{"formula": "Ge2Hf2Ni4Si2Zr", "sg": "#71", "xc": "r2SCAN", "elastic modulus c11 [GPa]": 321, "elastic modulus c12 [GPa]": 122, "elastic modulus c13 [GPa]": 99.3, "elastic modulus c22 [GPa]": 309, "elastic modulus c23 [GPa]": 92.0, "elastic modulus c33 [GPa]": 349}
{"formula": "tetragonal Ca3BN3(110)/hexagonal CuI(10-10) heterojunction", "xc": "r²SCAN+rVV10 with HSE06 band edges", "valence-band edge of the film above that of the substrate [eV]": 1.20, "conduction-band edge of the film above that of the substrate [eV]": -0.0997}
{"formula": "Fe2IrSi", "sg": "#216", "xc": "r2SCAN", "interband part of Im ε(ω) at a photon energy of 3 eV": 10, "interband part of Im ε(ω) at a photon energy of 5 eV": 9.8}
{"formula": "SrLa2S2H4", "sg": "I4/mmm", "xc": "r2SCAN", "lowest zone-center optical phonon frequency (negative if imaginary) [cm^-1]": 75.15}
{"formula": "Ca4HgSn2", "sg": "R-3m", "xc": "r2SCAN", "CIELAB lightness": 80, "a* coordinate in CIELAB color space": 2, "b*": -1, "C* (CIELAB color)": 2}
{"formula": "low quartz (silicon dioxide)", "case": "defect pair of a C-on-O substitution and a S-on-O substitution", "xc": "PBE0", "remark": "C_O–S_O(-1) has rearranged away from the named sites; C_O–S_O(-2) has rearranged away from the named sites", "(-/2-) defect level above the top of the valence band [eV]": 5.52}
{"formula": "FeCl3", "sg": "P312", "case": "at 300 K", "xc": "r²SCAN+U+rVV10", "third-order force as a percentage of the second-order force for classical thermal displacements": 18, "100 × τ_4ph⁻¹/τ_total⁻¹ for heat-carrying modes": 8, "percentage contribution of tunneling to thermal conductivity": 8}
{"formula": "FeMnO12V4", "sg": "#5", "xc": "r²SCAN+U shifted to the HSE06 gap", "refractive index n for 589 nm light polarised at 10° to the c axis": 2.26, "refractive index (589 nm, nearly ⊥ bc plane)": 2.48, "refractive index for 589 nm light polarised parallel to the b-axis": 2.63}
{"formula": "rutile stannic oxide", "case": "Te-on-Sn substitution, 1 out of 8", "measured": "undoped SnO2 (P42/mnm): band gap = 3.6 eV (bulk)", "xc": "r2SCAN", "theoretical widest band gap in the vicinity of the Fermi level [eV]": 1.185, "theoretical E_gap (HOMO-LUMO) [eV]": 1.185}
{"formula": "HfRh4Sc2Y", "sg": "#166", "xc": "r2SCAN", "interband part of Im ε(ω) at a photon energy of 3 eV": 7.4, "interband part of Im ε(ω) at a photon energy of 5 eV": 13}
{"formula": "PPd3Sr4", "sg": "#25", "xc": "r2SCAN", "incompressibility [GPa]": 40}
{"formula": "NbPt5Ti4", "sg": "#123", "xc": "r2SCAN", "distance between the nearest titanium and platinum atoms [Å]": 2.77, "closest Nb–Nb contact distance [Å]": 2.81}